Calculated properties

We ran MACE-MPA-0 (machine-learned potential) on PtCu2Al3 (Cmmm) and found that its volume of the unit cell is 164.8 Å³, its number of formula units Z is 2 and its volume per atom is 13.73 Å³.
We ran r²SCAN on monoclinic Ta2NbN3 (Cm) and found that its volume of the unit cell is 129.6 Å³ and its number of formula units Z is 2.
When cubic BAs (F-43m) is calculated with revTPSS, the volume of the unit cell is 108.6 Å³ and the number of atoms in the cell is 8.
We ran MACE-MPA-0 (machine-learned potential) on tetragonal Mg2Zn3O5 (I-4m2) and found that its volume of the unit cell (20 atoms) is 246.9 Å³.